We ran HSE06+D3 on Bi2PoSe2 in R-3m and found that its net moment is 0.00 μB/atom.
We ran r2SCAN+U on CuTi$_{2}$O$_{5}$ in C2/c and found that its calculated band gap is 1.97 eV.